Simulation summary

Within r2SCAN+rVV10, monoclinic ThTe2Cl2 (No. 12) is found to have a width of hyperbolic range of 0.53 eV and a mean interband ε2 from 800 to 2500 nm of 6.8.